First-principles data

With r2SCAN meta-GGA, we obtain for orthorhombic CsNa3P4O12·4H2O [Imm2, No. 44] a vibrational Helmholtz energy A_vib at 50 K of 141 meV/atom, a vibrational Helmholtz energy A_vib at 100 K of 139 meV/atom, a vibrational Helmholtz energy A_vib at 200 K of 130 meV/atom, a vibrational Helmholtz energy A_vib at 298 K of 115 meV/atom, a vibrational Helmholtz energy A_vib at 600 K of 39 meV/atom and a vibrational Helmholtz energy A_vib at 1000 K of -107 meV/atom.
Calculations on Sm3MnAlS7 [P63] with r2SCAN meta-GGA yield a vibrational Helmholtz energy A_vib at 50 K of 38 meV/atom, a vibrational Helmholtz energy A_vib at 100 K of 34 meV/atom, a vibrational Helmholtz energy A_vib at 200 K of 18 meV/atom, a vibrational Helmholtz energy A_vib at 298 K of -9 meV/atom, a vibrational Helmholtz energy A_vib at 600 K of -132 meV/atom and a vibrational Helmholtz energy A_vib at 1000 K of -354 meV/atom.
With r2SCAN+U, we obtain for Mg14ZnFeO16 [P4/mmm] a vibrational Helmholtz energy A_vib at 50 K of 71 meV/atom, a vibrational Helmholtz energy A_vib at 100 K of 71 meV/atom, a vibrational Helmholtz energy A_vib at 200 K of 66 meV/atom, a vibrational Helmholtz energy A_vib at 298 K of 55 meV/atom, a vibrational Helmholtz energy A_vib at 600 K of -16 meV/atom and a vibrational Helmholtz energy A_vib at 1000 K of -165 meV/atom.
With r2SCAN meta-GGA, we obtain for ZrGa2-type TiAl2 a vibrational Helmholtz energy A_vib at 50 K of 49 meV/atom, a vibrational Helmholtz energy A_vib at 100 K of 48 meV/atom, a vibrational Helmholtz energy A_vib at 200 K of 39 meV/atom, a vibrational Helmholtz energy A_vib at 298 K of 21 meV/atom, a vibrational Helmholtz energy A_vib at 600 K of -75 meV/atom and a vibrational Helmholtz energy A_vib at 1000 K of -259 meV/atom.
With r2SCAN meta-GGA, we obtain for AgScCr2O8·2H2O [P-1] a vibrational Helmholtz energy A_vib at 50 K of 122 meV/atom, a vibrational Helmholtz energy A_vib at 100 K of 120 meV/atom, a vibrational Helmholtz energy A_vib at 200 K of 110 meV/atom, a vibrational Helmholtz energy A_vib at 298 K of 93 meV/atom, a vibrational Helmholtz energy A_vib at 600 K of 10 meV/atom and a vibrational Helmholtz energy A_vib at 1000 K of -148 meV/atom.
Calculations on rhombohedral Li2Ta4O11 (lithium tantalum oxide) [R-3c, No. 167] with r2SCAN meta-GGA yield a vibrational Helmholtz energy A_vib at 50 K of 69 meV/atom, a vibrational Helmholtz energy A_vib at 100 K of 67 meV/atom, a vibrational Helmholtz energy A_vib at 200 K of 58 meV/atom, a vibrational Helmholtz energy A_vib at 298 K of 42 meV/atom, a vibrational Helmholtz energy A_vib at 600 K of -44 meV/atom and a vibrational Helmholtz energy A_vib at 1000 K of -212 meV/atom.
With r2SCAN+U, we obtain for orthorhombic InWO4 (indium tungsten oxide) [Cmmm, No. 65] a vibrational Helmholtz energy A_vib at 50 K of 68 meV/atom, a vibrational Helmholtz energy A_vib at 100 K of 67 meV/atom, a vibrational Helmholtz energy A_vib at 200 K of 58 meV/atom, a vibrational Helmholtz energy A_vib at 298 K of 42 meV/atom, a vibrational Helmholtz energy A_vib at 600 K of -44 meV/atom and a vibrational Helmholtz energy A_vib at 1000 K of -212 meV/atom.
With r2SCAN+rVV10, we obtain for triclinic ZnInGaTe2Se2 [P1, No. 1] a vibrational Helmholtz energy A_vib at 50 K of 24 meV/atom, a vibrational Helmholtz energy A_vib at 100 K of 18 meV/atom, a vibrational Helmholtz energy A_vib at 200 K of -7 meV/atom, a vibrational Helmholtz energy A_vib at 298 K of -44 meV/atom, a vibrational Helmholtz energy A_vib at 600 K of -199 meV/atom and a vibrational Helmholtz energy A_vib at 1000 K of -465 meV/atom.
With r2SCAN+rVV10, we obtain for monoclinic C4H6CaN6O8P2 [P2_1/c, No. 14] a vibrational Helmholtz energy A_vib at 50 K of 166 meV/atom, a vibrational Helmholtz energy A_vib at 100 K of 164 meV/atom, a vibrational Helmholtz energy A_vib at 200 K of 157 meV/atom, a vibrational Helmholtz energy A_vib at 298 K of 146 meV/atom, a vibrational Helmholtz energy A_vib at 600 K of 88 meV/atom and a vibrational Helmholtz energy A_vib at 1000 K of -30 meV/atom.
With r2SCAN+rVV10, we obtain for orthorhombic K2LiInBi2 intermetallic [Ibam, No. 72] a vibrational Helmholtz energy A_vib at 50 K of 20 meV/atom, a vibrational Helmholtz energy A_vib at 100 K of 12 meV/atom, a vibrational Helmholtz energy A_vib at 200 K of -17 meV/atom, a vibrational Helmholtz energy A_vib at 298 K of -58 meV/atom, a vibrational Helmholtz energy A_vib at 600 K of -227 meV/atom and a vibrational Helmholtz energy A_vib at 1000 K of -511 meV/atom.
Calculations on 211 MAX phase Ti2AlC with r2SCAN meta-GGA yield a vibrational Helmholtz energy A_vib at 50 K of 66 meV/atom, a vibrational Helmholtz energy A_vib at 100 K of 65 meV/atom, a vibrational Helmholtz energy A_vib at 200 K of 57 meV/atom, a vibrational Helmholtz energy A_vib at 298 K of 43 meV/atom, a vibrational Helmholtz energy A_vib at 600 K of -39 meV/atom and a vibrational Helmholtz energy A_vib at 1000 K of -203 meV/atom.
With r2SCAN meta-GGA, we obtain for triclinic CaSi2B2O8 [P-1, No. 2] a vibrational Helmholtz energy A_vib at 50 K of 108 meV/atom, a vibrational Helmholtz energy A_vib at 100 K of 107 meV/atom, a vibrational Helmholtz energy A_vib at 200 K of 104 meV/atom, a vibrational Helmholtz energy A_vib at 298 K of 95 meV/atom, a vibrational Helmholtz energy A_vib at 600 K of 43 meV/atom and a vibrational Helmholtz energy A_vib at 1000 K of -77 meV/atom.
Calculations on trigonal BaSn(PO4)2 [P-3, No. 147] with r2SCAN meta-GGA yield a vibrational Helmholtz energy A_vib at 50 K of 87 meV/atom, a vibrational Helmholtz energy A_vib at 100 K of 85 meV/atom, a vibrational Helmholtz energy A_vib at 200 K of 76 meV/atom, a vibrational Helmholtz energy A_vib at 298 K of 60 meV/atom, a vibrational Helmholtz energy A_vib at 600 K of -21 meV/atom and a vibrational Helmholtz energy A_vib at 1000 K of -181 meV/atom.
With r2SCAN+U, we obtain for cubic K2PbNi(NO2)6 [Fm-3, No. 202] a vibrational Helmholtz energy A_vib at 50 K of 84 meV/atom, a vibrational Helmholtz energy A_vib at 100 K of 81 meV/atom, a vibrational Helmholtz energy A_vib at 200 K of 67 meV/atom, a vibrational Helmholtz energy A_vib at 298 K of 44 meV/atom, a vibrational Helmholtz energy A_vib at 600 K of -57 meV/atom and a vibrational Helmholtz energy A_vib at 1000 K of -244 meV/atom.
Calculations on Mg3HgSe4 [Pmn21] with r2SCAN+rVV10 yield a vibrational Helmholtz energy A_vib at 50 K of 30 meV/atom, a vibrational Helmholtz energy A_vib at 100 K of 25 meV/atom, a vibrational Helmholtz energy A_vib at 200 K of 2 meV/atom, a vibrational Helmholtz energy A_vib at 298 K of -31 meV/atom, a vibrational Helmholtz energy A_vib at 600 K of -175 meV/atom and a vibrational Helmholtz energy A_vib at 1000 K of -425 meV/atom.
Calculations on trigonal BaSbAsO6 [P312, No. 149] with r2SCAN meta-GGA yield a vibrational Helmholtz energy A_vib at 50 K of 72 meV/atom, a vibrational Helmholtz energy A_vib at 100 K of 70 meV/atom, a vibrational Helmholtz energy A_vib at 200 K of 61 meV/atom, a vibrational Helmholtz energy A_vib at 298 K of 44 meV/atom, a vibrational Helmholtz energy A_vib at 600 K of -40 meV/atom and a vibrational Helmholtz energy A_vib at 1000 K of -207 meV/atom.
Calculations on szomolnokite (FeSO4·H2O) [C2/c] with r2SCAN+U yield a vibrational Helmholtz energy A_vib at 50 K of 140 meV/atom, a vibrational Helmholtz energy A_vib at 100 K of 138 meV/atom, a vibrational Helmholtz energy A_vib at 200 K of 131 meV/atom, a vibrational Helmholtz energy A_vib at 298 K of 118 meV/atom, a vibrational Helmholtz energy A_vib at 600 K of 51 meV/atom and a vibrational Helmholtz energy A_vib at 1000 K of -85 meV/atom.
With r2SCAN meta-GGA, we obtain for MgSc2SnO6 [R3] a vibrational Helmholtz energy A_vib at 50 K of 69 meV/atom, a vibrational Helmholtz energy A_vib at 100 K of 69 meV/atom, a vibrational Helmholtz energy A_vib at 200 K of 62 meV/atom, a vibrational Helmholtz energy A_vib at 298 K of 49 meV/atom, a vibrational Helmholtz energy A_vib at 600 K of -28 meV/atom and a vibrational Helmholtz energy A_vib at 1000 K of -185 meV/atom.
Calculations on tetragonal BeZnGe2As4 [I-4, No. 82] with r2SCAN meta-GGA yield a vibrational Helmholtz energy A_vib at 50 K of 40 meV/atom, a vibrational Helmholtz energy A_vib at 100 K of 37 meV/atom, a vibrational Helmholtz energy A_vib at 200 K of 21 meV/atom, a vibrational Helmholtz energy A_vib at 298 K of -5 meV/atom, a vibrational Helmholtz energy A_vib at 600 K of -125 meV/atom and a vibrational Helmholtz energy A_vib at 1000 K of -343 meV/atom.
With r2SCAN+rVV10, we obtain for orthorhombic SiSe2 a vibrational Helmholtz energy A_vib at 50 K of 39 meV/atom, a vibrational Helmholtz energy A_vib at 100 K of 34 meV/atom, a vibrational Helmholtz energy A_vib at 200 K of 13 meV/atom, a vibrational Helmholtz energy A_vib at 298 K of -18 meV/atom, a vibrational Helmholtz energy A_vib at 600 K of -153 meV/atom and a vibrational Helmholtz energy A_vib at 1000 K of -389 meV/atom.
Calculations on orthorhombic ZnScAlO4 (zinc scandium aluminum oxide) [Imma, No. 74] with r2SCAN meta-GGA yield a vibrational Helmholtz energy A_vib at 50 K of 74 meV/atom, a vibrational Helmholtz energy A_vib at 100 K of 73 meV/atom, a vibrational Helmholtz energy A_vib at 200 K of 67 meV/atom, a vibrational Helmholtz energy A_vib at 298 K of 54 meV/atom, a vibrational Helmholtz energy A_vib at 600 K of -20 meV/atom and a vibrational Helmholtz energy A_vib at 1000 K of -172 meV/atom.
Calculations on hexagonal ScRu6P4 (scandium ruthenium phosphide) [P-6m2, No. 187] with r2SCAN meta-GGA yield a vibrational Helmholtz energy A_vib at 50 K of 44 meV/atom, a vibrational Helmholtz energy A_vib at 100 K of 42 meV/atom, a vibrational Helmholtz energy A_vib at 200 K of 30 meV/atom, a vibrational Helmholtz energy A_vib at 298 K of 8 meV/atom, a vibrational Helmholtz energy A_vib at 600 K of -99 meV/atom and a vibrational Helmholtz energy A_vib at 1000 K of -300 meV/atom.
Calculations on rock-salt CsH [Fm-3m, No. 225] with r2SCAN+rVV10 yield a vibrational Helmholtz energy A_vib at 50 K of 53 meV/atom, a vibrational Helmholtz energy A_vib at 100 K of 45 meV/atom, a vibrational Helmholtz energy A_vib at 200 K of 19 meV/atom, a vibrational Helmholtz energy A_vib at 298 K of -14 meV/atom, a vibrational Helmholtz energy A_vib at 600 K of -152 meV/atom and a vibrational Helmholtz energy A_vib at 1000 K of -392 meV/atom.
Calculations on orthorhombic NdCrO3 (neodymium chromium oxide) [Pnma, No. 62] with r2SCAN+U yield a vibrational Helmholtz energy A_vib at 50 K of 66 meV/atom, a vibrational Helmholtz energy A_vib at 100 K of 64 meV/atom, a vibrational Helmholtz energy A_vib at 200 K of 56 meV/atom, a vibrational Helmholtz energy A_vib at 298 K of 40 meV/atom, a vibrational Helmholtz energy A_vib at 600 K of -44 meV/atom and a vibrational Helmholtz energy A_vib at 1000 K of -212 meV/atom.
Calculations on Cu2Cr3SnS8 [R-3m] with r2SCAN meta-GGA yield a vibrational Helmholtz energy A_vib at 50 K of 43 meV/atom, a vibrational Helmholtz energy A_vib at 100 K of 41 meV/atom, a vibrational Helmholtz energy A_vib at 200 K of 28 meV/atom, a vibrational Helmholtz energy A_vib at 298 K of 5 meV/atom, a vibrational Helmholtz energy A_vib at 600 K of -105 meV/atom and a vibrational Helmholtz energy A_vib at 1000 K of -310 meV/atom.
Calculations on tetragonal SnGeSe4 [P-42c, No. 112] with r2SCAN+rVV10 yield a vibrational Helmholtz energy A_vib at 50 K of 26 meV/atom, a vibrational Helmholtz energy A_vib at 100 K of 20 meV/atom, a vibrational Helmholtz energy A_vib at 298 K of -42 meV/atom, a vibrational Helmholtz energy A_vib at 600 K of -196 meV/atom and a vibrational Helmholtz energy A_vib at 1000 K of -460 meV/atom.
Calculations on tetragonal spinel CdMn2O4 with r2SCAN+U yield a vibrational Helmholtz energy A_vib at 50 K of 64 meV/atom, a vibrational Helmholtz energy A_vib at 100 K of 62 meV/atom, a vibrational Helmholtz energy A_vib at 200 K of 53 meV/atom, a vibrational Helmholtz energy A_vib at 298 K of 36 meV/atom, a vibrational Helmholtz energy A_vib at 600 K of -53 meV/atom and a vibrational Helmholtz energy A_vib at 1000 K of -226 meV/atom.
Calculations on tetragonal Ti2Cu intermetallic [I4/mmm, No. 139] with r2SCAN meta-GGA yield a vibrational Helmholtz energy A_vib at 50 K of 35 meV/atom, a vibrational Helmholtz energy A_vib at 100 K of 32 meV/atom, a vibrational Helmholtz energy A_vib at 200 K of 16 meV/atom, a vibrational Helmholtz energy A_vib at 298 K of -10 meV/atom, a vibrational Helmholtz energy A_vib at 600 K of -134 meV/atom and a vibrational Helmholtz energy A_vib at 1000 K of -357 meV/atom.
With r2SCAN meta-GGA, we obtain for orthorhombic Sr3VO6 (strontium vanadium oxide) [Cmc2_1, No. 36] a vibrational Helmholtz energy A_vib at 50 K of 57 meV/atom, a vibrational Helmholtz energy A_vib at 100 K of 54 meV/atom, a vibrational Helmholtz energy A_vib at 200 K of 41 meV/atom, a vibrational Helmholtz energy A_vib at 298 K of 20 meV/atom, a vibrational Helmholtz energy A_vib at 600 K of -84 meV/atom and a vibrational Helmholtz energy A_vib at 1000 K of -278 meV/atom.
Calculations on γ-Si3N4 [Fd-3m] with r2SCAN meta-GGA yield a vibrational Helmholtz energy A_vib at 50 K of 114 meV/atom, a vibrational Helmholtz energy A_vib at 100 K of 114 meV/atom, a vibrational Helmholtz energy A_vib at 200 K of 112 meV/atom, a vibrational Helmholtz energy A_vib at 298 K of 107 meV/atom, a vibrational Helmholtz energy A_vib at 600 K of 64 meV/atom and a vibrational Helmholtz energy A_vib at 1000 K of -41 meV/atom.
With r2SCAN meta-GGA, we obtain for rhombohedral Mg2ZnTeO6 [R3, No. 146] a vibrational Helmholtz energy A_vib at 50 K of 73 meV/atom, a vibrational Helmholtz energy A_vib at 100 K of 72 meV/atom, a vibrational Helmholtz energy A_vib at 200 K of 65 meV/atom, a vibrational Helmholtz energy A_vib at 298 K of 51 meV/atom, a vibrational Helmholtz energy A_vib at 600 K of -25 meV/atom and a vibrational Helmholtz energy A_vib at 1000 K of -181 meV/atom.
With r2SCAN meta-GGA, we obtain for monoclinic Na4PbGe2S6 [C2, No. 5] a vibrational Helmholtz energy A_vib at 50 K of 32 meV/atom, a vibrational Helmholtz energy A_vib at 100 K of 28 meV/atom, a vibrational Helmholtz energy A_vib at 298 K of -22 meV/atom, a vibrational Helmholtz energy A_vib at 600 K of -157 meV/atom and a vibrational Helmholtz energy A_vib at 1000 K of -395 meV/atom.